{"formula": "Sn4AuCu3Sr2", "sg": "P-4m2", "xc": "r2SCAN", "real dielectric function ε1(633 nm)": -6.9, "dielectric loss factor ε″ at 633 nm wavelength": 9.1}
{"formula": "Ga4Au3La", "sg": "P4/mmm", "xc": "r2SCAN", "real dielectric function ε1(633 nm)": -1.2, "dielectric loss factor ε″ at 633 nm wavelength": 20}
{"formula": "GaZr2Sc", "sg": "P4/mmm", "xc": "r2SCAN", "real dielectric function ε1(633 nm)": -11, "dielectric loss factor ε″ at 633 nm wavelength": 26}
{"formula": "Ag2Pd2Sr3Ge4", "sg": "Immm", "xc": "r2SCAN", "real dielectric function ε1(633 nm)": -4.5, "dielectric loss factor ε″ at 633 nm wavelength": 11}
{"formula": "PtPdCa4", "sg": "C2/c", "xc": "r2SCAN", "real dielectric function ε1(633 nm)": -8.5, "dielectric loss factor ε″ at 633 nm wavelength": 9.0}
{"formula": "Al5Pd2Zr", "sg": "I4/mmm", "xc": "r2SCAN", "real dielectric function ε1(633 nm)": 5.1, "dielectric loss factor ε″ at 633 nm wavelength": 28}
{"formula": "Ta3NbCo2", "sg": "Fmm2", "xc": "r2SCAN", "real dielectric function ε1(633 nm)": -1.8, "dielectric loss factor ε″ at 633 nm wavelength": 29}
{"formula": "ordered Mg0.125Zn0.875", "sg": "Fm-3m", "xc": "r2SCAN", "real dielectric function ε1(633 nm)": -35, "dielectric loss factor ε″ at 633 nm wavelength": 8.8}
{"formula": "ordered Sr0.5Ca0.5PtSn2", "sg": "Amm2", "xc": "r2SCAN", "real dielectric function ε1(633 nm)": 3.4, "dielectric loss factor ε″ at 633 nm wavelength": 16}
{"formula": "Co6RhPt", "sg": "P-6m2", "xc": "r2SCAN", "real dielectric function ε1(633 nm)": -12, "dielectric loss factor ε″ at 633 nm wavelength": 42}
{"formula": "PtIrBa2Ge", "sg": "P4/nmm", "xc": "r2SCAN", "real dielectric function ε1(633 nm)": 6.9, "dielectric loss factor ε″ at 633 nm wavelength": 9.6}
{"formula": "GeS", "sg": "Amm2", "xc": "r2SCAN+rVV10", "real dielectric function ε1(633 nm)": 20, "dielectric loss factor ε″ at 633 nm wavelength": 7.0}
{"formula": "Ga2Zn2MgCa", "sg": "P-3m1", "xc": "r2SCAN", "real dielectric function ε1(633 nm)": 3.8, "dielectric loss factor ε″ at 633 nm wavelength": 26}
{"formula": "Ru2CeB2", "sg": "Fddd", "xc": "r2SCAN", "real dielectric function ε1(633 nm)": 6.3, "dielectric loss factor ε″ at 633 nm wavelength": 24}
{"formula": "YAsSe", "sg": "Pnma", "xc": "r2SCAN", "real dielectric function ε1(633 nm)": 6.1, "dielectric loss factor ε″ at 633 nm wavelength": 17}
{"formula": "ZrYSi", "sg": "P4/nmm", "xc": "r2SCAN", "real dielectric function ε1(633 nm)": 8.5, "dielectric loss factor ε″ at 633 nm wavelength": 17}
{"formula": "Be6Cu6Ti", "sg": "Immm", "xc": "r2SCAN", "real dielectric function ε1(633 nm)": -10, "dielectric loss factor ε″ at 633 nm wavelength": 19}
{"formula": "IrMg2Ca8", "sg": "C2/m", "xc": "r2SCAN", "real dielectric function ε1(633 nm)": -6.6, "dielectric loss factor ε″ at 633 nm wavelength": 6.9}
{"formula": "Ag2BaP2", "sg": "I4/mmm", "xc": "r2SCAN", "real dielectric function ε1(633 nm)": 9.0, "dielectric loss factor ε″ at 633 nm wavelength": 12}
{"formula": "La2Pd4ZnGa3", "sg": "P-4m2", "xc": "r2SCAN", "real dielectric function ε1(633 nm)": -7.2, "dielectric loss factor ε″ at 633 nm wavelength": 14}
{"formula": "Sn2Ag2Ba", "sg": "C2/m", "xc": "r2SCAN", "real dielectric function ε1(633 nm)": 3.0, "dielectric loss factor ε″ at 633 nm wavelength": 13}
{"formula": "GaRhRu2Sc4", "sg": "R-3m", "xc": "r2SCAN", "real dielectric function ε1(633 nm)": -2.3, "dielectric loss factor ε″ at 633 nm wavelength": 13}
{"formula": "La5TaN6", "sg": "C2/m", "xc": "r2SCAN", "real dielectric function ε1(633 nm)": 5.1, "dielectric loss factor ε″ at 633 nm wavelength": 3.1}
{"formula": "TiNiAg", "sg": "I4mm", "xc": "r2SCAN", "real dielectric function ε1(633 nm)": 11, "dielectric loss factor ε″ at 633 nm wavelength": 17}